Calculated properties

trigonal In3Co2 (P-3m1) / DFT-PBEsol / second-order elastic constant C13: 65.91 GPa / second-order elastic constant C33: 232.7 GPa / second-order elastic constant C44: 56.19 GPa / maximum local spin moment: 0.363 μ_B / Poisson's ratio (Hill): 0.295 / aggregate compressional wave velocity V_P: 4.595 km s⁻¹
tetragonal AlAu2Cd (P4/mmm) / DFT-PBEsol / second-order elastic constant C13: 117.1 GPa / second-order elastic constant C33: 189.6 GPa / second-order elastic constant C44: 41.57 GPa / Poisson's ratio (Hill): 0.422 / aggregate compressional wave velocity V_P: 3.415 km s⁻¹ / aggregate shear-wave velocity V_S: 1.253 km s⁻¹